Computed values

When Cu<sub>3</sub>Sc<sub>2</sub>(SeO<sub>3</sub>)<sub>6</sub> (space group #14) is calculated with r²SCAN, the ΔE<sub>hull</sub> is 0.0 meV atom⁻¹, the energy of cohesion is 4.31 eV per atom and the crystal density is 4.18 g cm⁻³.

We ran r²SCAN+U on FeSn<sub>2</sub>V<sub>3</sub>(PO<sub>4</sub>)<sub>6</sub> (space group #1) and found that its ΔE<sub>hull</sub> is 58 meV atom⁻¹, its crystal density is 3.64 g cm⁻³ and its SOC-corrected formation energy is -2.348 eV per atom.

When C6H14Cl4N2Pd (space group P-1) is calculated with r²SCAN+rVV10, the ΔE<sub>hull</sub> is 132 meV atom⁻¹, the energy of cohesion is 3.98 eV per atom and the crystal density is 2.16 g cm⁻³.

We ran r²SCAN on BiNb<sub>3</sub>(PO<sub>4</sub>)<sub>6</sub> (space group #146) and found that its ΔE<sub>hull</sub> is 0.0 meV atom⁻¹, its energy of cohesion is 5.74 eV per atom, its crystal density is 3.53 g cm⁻³ and its SOC-corrected formation energy is -2.480 eV per atom.

We ran r²SCAN on Li<sub>2</sub>YInS<sub>4</sub> (space group #10) and found that its ΔE<sub>hull</sub> is 43 meV atom⁻¹, its energy of cohesion is 4.27 eV per atom and its crystal density is 3.66 g cm⁻³.

We ran r²SCAN+rVV10 on Rb2NaBAs2 (space group C2/m) and found that its ΔE<sub>hull</sub> is 18 meV atom⁻¹, its energy of cohesion is 3.01 eV per atom and its crystal density is 3.19 g cm⁻³.

We ran r²SCAN+rVV10 on Cs2PoI6 (space group Fm-3m) and found that its ΔE<sub>hull</sub> is 0.0 meV atom⁻¹, its energy of cohesion is 2.43 eV per atom, its crystal density is 5.02 g cm⁻³ and its SOC-corrected formation energy is -0.963 eV per atom.

When Ba<sub>2</sub>Br<sub>3</sub>Cl (space group #224) is calculated with r²SCAN+rVV10, the ΔE<sub>hull</sub> is 52 meV atom⁻¹, the energy of cohesion is 4.34 eV per atom and the crystal density is 4.19 g cm⁻³.